formula  space group  system  theory  result
Zr₂Cu₃Zn₄  Fmmm  -  r2SCAN meta-GGA  electric field gradient Vzz at Zr -3.14 ×10²¹ V/m²; asymmetry parameter η of the Zr EFG tensor 0.42; magnitude of the Zr quadrupole coupling constant 13.4 MHz; Zr NQR frequency ν_NQR (highest line) 3.88 MHz; electric field gradient Vzz at Zn -3.71 ×10²¹ V/m²; asymmetry parameter η of the Zn EFG tensor 0.73
AgPS₃  C2/m  Ag 3d5/2 XPS peak  HSE06 hybrid DFT  EB measured from E_VBM 364.88 eV